Li₄NiSeO₆ in No. 5
functional: r2SCAN+U
m*_DOS (electrons): 0.54 m₀
conduction band effective density of states N_c at room temperature: 9.8e+18 cm⁻³
energy offset of the next same-spin conduction band: 1.57 eV
separation between the spin-up and spin-down conduction band minima: 0.08 eV
hole eff. mass: 4.1 m₀
valence band DOS mass: 5.9 m₀

LaScAu in P4/nmm
functional: r2SCAN
cell volume per atom: 27 A^3/atom

RuO₂(100)/tetragonal HfO₂(100) interface
functional: r2SCAN+rVV10
remark: this method failed a lab check: work of separation
work of separation: 1.58 J/m²

Ga₂Si₂O₇ in No. 12
functional: PBEsol+D3(BJ)
electron effective mass: 0.38 m₀

Ag₃Ga₂Al₄ in No. 2
functional: r2SCAN
minimum Ag–Ga interatomic distance: 2.78 Å
minimum Ag–Al interatomic distance: 2.79 Å
minimum Ga–Al interatomic distance: 2.79 Å

CaMg₁₄MnO₁₆ in No. 123
functional: r2SCAN+U shifted to the HSE06 gap
real part of the refractive index at 589 nm with the electric field perpendicular to c: 1.75
n_c(589 nm): 1.76

Sr₃WO₆ in No. 88, NM calculation
functional: r2SCAN+U
E_f: -3.0 eV atom⁻¹

LaRhSe in No. 156
functional: r2SCAN
colour parameter L*: 74
CIE 1976 a* coordinate: 1
b* (CIELAB color): 9
CIELAB chroma: 9

Rb₂K₂AuBr₂Cl in No. 10
functional: LDA
electron effective mass: 0.66 m₀

Hf₂MnZn in No. 123, (100)-oriented surface, top layer MnZn, then 2 Hf
functional: r2SCAN
work function Φ: 3.9 eV

GeAsSe in No. 52, Sb_Se center, in the growth regime where the defect forms most readily
functional: r2SCAN+rVV10 with HSE06 band edges
formation energy at the VBM for charge state +1: 0.50 eV
formation energy at the VBM for charge state 0: 1.05 eV
formation energy at the VBM for charge state -1: 2.39 eV

HfCr₆P₄ in No. 187
functional: r2SCAN
cell volume per atom: 13 A^3/atom

Na₂S₅ in No. 62, temp. 300 K
functional: r2SCAN
frequency below which phonons contribute 50% of κ_L in 100 nm grains: 42 cm^-1
frequency below which phonons contribute 90% of κ_L in 100 nm grains: 95 cm^-1

Mo₃Ga(110) on a Ca₃GeO(121) substrate
functional: r2SCAN+rVV10 with HSE06 band edges
remark: this method failed a lab check: a barrier's change between two metals on one substrate
Schottky barrier height for electrons: 0.74 eV
Schottky barrier height for holes: -0.13 eV

TiPd₇ in No. 225, (001) plane strained biaxially by +3%, remaining dimensions unchanged
functional: EAM (force field)
frequency of the lowest Γ-point optical mode (negative values denote imaginary frequencies): 53.39 cm^-1

Sr2Cu2ZnO2Se2 in I4/mmm
functional: r2SCAN
Sr phonon band center: 132 cm^-1
Cu phonon band center: 87 cm^-1
Zn phonon band center: 174 cm^-1
O phonon band center: 342 cm^-1
Se phonon band center: 140 cm^-1

YSc₃In₂N₆ in No. 156, (10-10) plane strained biaxially by +4.5%, remaining dimensions unchanged
functional: HSE06
calculated minimum direct energy gap: 1.951 eV
strain energy per atom: 67.69 meV/atom
average in-plane stress (tensile positive): 17.78 GPa

KAs in No. 19
functional: HSE06
calculated E_g^dir: 1.37 eV

Mg₂CdAs₂O₈ in No. 2
functional: PBEsol
density ρ: 4.338 g/cm3
mean distance to the closest neighbouring atom: 1.790 Å
unit-cell parameter a: 5.371 Å
b lattice parameter: 5.407 Å
lattice constant c: 6.625 Å
⟨d_NN⟩ (Cd site, 4-fold coordination): 2.222 Å

ZnCrPa₂O₈ in No. 12
functional: r2SCAN
Curie–Weiss θ: -5.1 K

Ca₉CdO₁₀ in No. 12
functional: r2SCAN
minimum Ca–O interatomic distance: 2.37 Å
minimum Cd–O interatomic distance: 2.41 Å

SnIrTe in No. 14
functional: HSE06
calculated E_g^dir: 0.87 eV

GdZnGe in P63/mmc
functional: r2SCAN
mean atoms-in-molecules (AIM) basin volume for Gd: 18.5 Å3
mean atoms-in-molecules (AIM) basin volume for Zn: 17.5 Å3
mean atoms-in-molecules (AIM) basin volume for Ge: 25.8 Å3

Ba₄ScWReO₁₂ in No. 160
functional: r2SCAN
E_f: -2.9 eV atom⁻¹

Li₂SnSe₃ in No. 9
functional: r2SCAN+rVV10
minimum Sn–Se interatomic distance: 2.48 Å
minimum Li–Se interatomic distance: 2.49 Å

ZnTe(110)/Gd₃Ga₅O₁₂(110) interface
functional: r2SCAN+rVV10
work of separation: 0.881 J/m²
minimum interfacial distance: 1.91 Å
interfacial dipole energy: 1.52 eV

Ta₂FePtSn₂ in No. 122, Ga_Sn center, in the growth regime where the defect forms most readily
functional: r2SCAN with HSE06 band edges
formation energy at the VBM for charge state 0: 1.25 eV
formation energy at the VBM for charge state -1: 1.26 eV

Ti₃SiN₂ in No. 194
functional: PBEsol
ρ(300 K): 45 μΩ-cm

LuCoIrGe₂ in No. 119
functional: HSE06
frequency of the lowest Γ-point optical mode (negative values denote imaginary frequencies): 97.02 cm^-1

2H-MoS2 in P63/mmc, Ta on Mo's site
functional: HSE06
remark: shallow levels aren't counted
charge state stable across the entire band gap: -1 e

NbRh₄Ga₅ in No. 123
functional: r2SCAN
cell volume per atom: 14 A^3/atom

TaAl in No. 63
functional: r2SCAN
V_zz at the Ta nucleus: -27.3 ×10²¹ V/m²
(V_xx − V_yy)/V_zz at the Ta site: 0.33
magnitude of e²qQ/h at the Ta site: 2090 MHz
highest NQR transition frequency for Ta: 443 MHz
V_zz at the Al nucleus: 1.83 ×10²¹ V/m²
(V_xx − V_yy)/V_zz at the Al site: 0.63